| Compound | Theory | Remark | Result |
|---|---|---|---|
| amorphous (Al2O3)0.68(Lu2O3)0.32 | r²SCAN+rVV10 | a learned potential made the glass | harmonic specific heat at 100 K 0.159 kJ/(kg K); harmonic specific heat at 150 K 0.250 kJ/(kg K); harmonic specific heat at 200 K 0.327 kJ/(kg K); harmonic specific heat at 250 K 0.389 kJ/(kg K); harmonic specific heat at 300 K 0.437 kJ/(kg K); harmonic specific heat at 400 K 0.502 kJ/(kg K) |
| amorphous Ca68Ti20La12 | DFT (r2SCAN) | a learned potential made the glass; the alloy has partly unmixed; some cells are partly ordered | harmonic specific heat at 500 K 0.460 kJ/(kg K); harmonic specific heat at 600 K 0.461 kJ/(kg K) |
| amorphous (In2O3)0.786(SnO2)0.214 | r²SCAN+rVV10 | a learned potential made the glass | harmonic specific heat at 100 K 0.164 kJ/(kg K); harmonic specific heat at 150 K 0.237 kJ/(kg K); harmonic specific heat at 200 K 0.292 kJ/(kg K); harmonic specific heat at 250 K 0.332 kJ/(kg K); harmonic specific heat at 300 K 0.361 kJ/(kg K); harmonic specific heat at 400 K 0.396 kJ/(kg K) |